DFT results

Ni2TiS4 in Cm by r2SCAN -> volume of the unit cell (14 atoms) 224.8 Å³
strontiofluorite (SrF2) by PET-MAD-S 1.6 (machine-learned potential) -> volume of the conventional unit cell (Z = 4) 194.6 Å³